Simulation summary

## alpha-SrHPO4
DFT-HSE06 results
enthalpy of formation: -2.50 eV per atom
lab value: SrHPO4 (phase not stated): formation enthalpy -1821.7 kJ/mol, or -2.6972 eV/atom (298 K)

## ordered Hf0.5Zr0.5O2 in Pc, No. 7, complex of a Sr atom occupying a Hf lattice site and a W atom occupying a Hf lattice site, ordered alloy
PBE0 results
remark: the host may rearrange around Sr_Hf–W_Hf(+3); the host may rearrange around Sr_Hf(+1)
pair binding energy (positive means attraction) for Sr_Hf (q = +1) + W_Hf (q = +2) → (Sr_Hf–W_Hf) (q = +3): 0.20 eV

## Pt4NiCo3 in I4/mmm, No. 139
DFT-r2SCAN results
number of 3d electrons per cobalt atom in filled states: 7.6
EF-referenced center of mass of the occupied Co 3d partial DOS: -2.69 eV
number of 3d electrons per nickel atom in filled states: 8.7
EF-referenced center of mass of the occupied Ni 3d partial DOS: -2.06 eV
number of 5d electrons per platinum atom in filled states: 9.0
EF-referenced center of mass of the occupied Pt 5d partial DOS: -3.78 eV

## HfTiPd4Zn2 in P4/mmm
DFT-r2SCAN results
rigidity modulus: 34.7 GPa
modulus of elasticity: 97.4 GPa
Poisson coefficient: 0.40
ρ_calc: 10.6 g/cm^3
bulk modulus B: 166 GPa
universal anisotropy index (5G_V/GR + KV/KR − 6): 4.1

## ScAg4 on H-terminated diamond (111)
DFT-r2SCAN results
energy per unit interface area: 0.03 J/m²

## Sr4Rh in Cmce
r2SCAN+rVV10 results
absorption cross section per unit volume of a small sphere in water from 400 to 700 nm: 44 μm²/μm³
absorption cross section per unit volume of a small sphere in water from 700 to 1350 nm: 9.0 μm²/μm³

## Sc2O2Se in P-3m1, -3% uniaxial strain along [0001], other dimensions held
DFT-PBEsol results
frequency of the lowest Γ-point optical mode (negative values denote imaginary frequencies): 169.0 cm⁻¹

## ReLi5N4 in Pmmn, No. 59, valence-band holes
HSE06 with spin–orbit coupling results
thermopower at room temperature for a doping level of 1e+18 cm⁻³: 677 μV/K
thermopower at room temperature for a doping level of 1e+19 cm⁻³: 480 μV/K
thermopower at room temperature for a doping level of 1e+20 cm⁻³: 293 μV/K
thermopower at room temperature for a doping level of 1e+21 cm⁻³: 131 μV/K

## YbNi in Pnma, No. 62, (0 1 0) surface plane, 5.8 Å thick
HISS+SOC results
conduction band minimum below the vacuum level: 3.09 eV

## PbCaF6 in Fm-3m, No. 225, pressure: 4 GPa
SG4 results
frequency of the lowest Γ-point optical mode (negative values denote imaginary frequencies): -78.48 cm⁻¹
average electronic part of the relative permittivity: 2.073
long-wavelength index of refraction (isotropic average): 1.440
Δn (ne − no): 0.000

## Al4Ge3 in Pnnm, No. 58
DFT-r2SCAN results
enthalpy of formation: 0.03 eV per atom

## Mg2Fe3Sn in R-3m
DFT-r2SCAN results
rigidity modulus: 52.3 GPa
modulus of elasticity: 131 GPa
Poisson coefficient: 0.26
ρ_calc: 5.62 g/cm^3
bulk modulus B: 89.7 GPa
universal anisotropy index (5G_V/GR + KV/KR − 6): 0.11

## SnHfMg14 in Amm2, No. 38
DFT-r2SCAN results
remark: metallic, and in good metals electrons carry most of the heat
B/G: 2.10
compressional wave velocity: 5.04 km s⁻¹
vt: 2.72 km s⁻¹
average sound speed v_avg: 3.04 km s⁻¹
Debye temperature (ΘD): 321 K
amorphous limit of the lattice thermal conductivity: 0.74 W/mK

## rhombohedral YOCl
r2SCAN+rVV10 results
high-frequency edge of the phonon DOS: 580 cm⁻¹
maximum longitudinal phonon frequency at the Gamma point: 580 cm⁻¹
mean vibrational frequency: 267 cm⁻¹
Debye temperature from the mean lattice vibrational frequency: 512 K
widest phononic band gap: 24 cm⁻¹
ZPE: 49.7 meV atom⁻¹

## C18H14N4O2 in P-1, No. 2
r2SCAN+rVV10 results
11 component of the elastic stiffness tensor in Voigt notation: 26.7 GPa
12 component of the elastic stiffness tensor in Voigt notation: 12.5 GPa
13 component of the elastic stiffness tensor in Voigt notation: 2.8 GPa
22 component of the elastic stiffness tensor in Voigt notation: 20.7 GPa
23 component of the elastic stiffness tensor in Voigt notation: 8.1 GPa
33 component of the elastic stiffness tensor in Voigt notation: 29.5 GPa

## InTlF3 in C2/m, No. 12, (0 1 0) surface plane, 4.4 Å thick
DFT (LDA) results
remark: doubtful: it includes the strain energy of another functional's geometry
surface energy per unit area: 0.42 J/m²